According to r2SCAN+rVV10, chalcopyrite In₀.₅Ga₀.₅Sb has a thermal pressure coefficient along the a axis at 300 K of 0.94 MPa/K, a ∂Pb/∂T at constant strain at 300 K of 0.94 MPa/K and a thermal pressure coefficient along the c axis at 300 K of 0.90 MPa/K.